[r2SCAN meta-GGA] AuLaN2 (P2/m): net magnetic moment = 0.00 μB per formula unit